HgNdOP (No. 166) | GGA-PBEsol | unit-cell volume (hexagonal axes, Z = 6) 456.5 Å³ | volume per atom 19.02 Å³
cubic BaO3Sn (No. 221) | N12 | unit cell volume 69.58 Å³ | number of atoms in the cell 5
Cd5HgS5Te (No. 156) | HSE | volume of the conventional unit cell (Z = 1) 325.4 Å³
C3Nb4Si MAX phase | r²SCAN | cell volume 201.3 Å³ | number of formula units Z 2 | volume per atom 12.58 Å³
As4GeTe7 (No. 164) | vdW-DF-cx | unit-cell volume (12 atoms) 324.1 Å³
O5TiW (No. 107) | PET-OMat-S (machine-learned potential) | volume of the conventional unit cell (14 atoms) 252.2 Å³ | volume per atom 18.02 Å³
YPuI4 (P2/m) | r2SCAN+rVV10 | cell volume V (6 atoms) 224.4 Å³
Ba2Nb3O10Tl (No. 123) | r²SCAN | unit cell volume 244.6 Å³ | number of atoms in the cell 16
Eu3S9Sb4 (No. 62) | GGA-PBE | unit-cell volume (64 atoms) 1596 Å³
Hf3Zn (No. 221) | r²SCAN | cell volume 78.96 Å³ | number of atoms in the cell 4
CsK2P4Rb2 (No. 12) | r2SCAN+rVV10 | unit cell volume 553.3 Å³ | number of formula units Z 2 | volume per atom 30.74 Å³
NbWMoSi6 (Fmm2) | GGA-PBE | cell volume (Z = 4) 503.5 Å³ | volume per atom 13.99 Å³
HfS5Y2 (No. 62) | r2SCAN+rVV10 | cell volume 640.6 Å³ | number of formula units Z 4 | volume per atom 20.02 Å³
AgCuF8Ti (No. 156) | SevenNet-0 (machine-learned potential) | cell volume V (Z = 1) 147.8 Å³
Cr3F12K2Na (No. 166) | PBE+U | cell volume V (hexagonal axes, 54 atoms) 869.9 Å³ | volume per atom 16.11 Å³
LiYF4 (I41/a) | rev-vdW-DF2 | conventional cell volume (24 atoms) 289.4 Å³
Br5In3Na2 (No. 12) | r2SCAN+SOC | cell volume V 642.3 Å³ | number of formula units Z 2 | volume per atom 32.11 Å³
ordered Sc0.75Al0.25N (No. 12) | PET-OMat-S (machine-learned potential) | unit cell volume (16 atoms) 173.2 Å³
Li5NiO4 (No. 12) | r²SCAN | volume of the unit cell 319.2 Å³ | number of formula units Z 4
Au | GGA-PBE | conventional cell volume (4 atoms) 72.85 Å³ | volume per atom 18.21 Å³
LiTe2V (No. 194) | HSE | volume of the unit cell 168.5 Å³ | number of formula units Z 2
Pb4Ga4GeS12 (P-421c) | BEEF-vdW | conventional cell volume 1070 Å³ | number of formula units Z 2
CuLi4N2Na (No. 71) | r²SCAN | volume of the unit cell (Z = 2) 185.3 Å³
wolframite-type InVO4 (P2/c) | PET-OMat-S (machine-learned potential) | cell volume V (12 atoms) 138.0 Å³
BaLi4Sb2 (No. 166) | N12 | volume of the conventional unit cell (hexagonal axes, Z = 3) 499.8 Å³ | volume per atom 23.80 Å³
AsBiGaIn (No. 160) | PET-MAD-S 1.6 (machine-learned potential) | cell volume (hexagonal axes) 362.0 Å³ | number of atoms in the cell 12
CdInO(AsO4) (C2/c) | r²SCAN | volume of the conventional unit cell 428.5 Å³ | number of formula units Z 4
W5S6 (P-31c) | SevenNet-l3i5 (machine-learned potential) | conventional cell volume (22 atoms) 338.5 Å³ | volume per atom 15.39 Å³
ordered ZnS0.25Se0.75 (No. 156) | r²SCAN | volume of the unit cell (8 atoms) 175.6 Å³
O8Rb2ScTa2 (No. 123) | GGA-PBE | unit-cell volume (13 atoms) 217.8 Å³
Cl4MgMn (No. 43) | r2SCAN+U+rVV10 | cell volume V (48 atoms) 1044 Å³
AlCa3Pt3 (No. 63) | r²SCAN | conventional cell volume 613.5 Å³ | number of formula units Z 4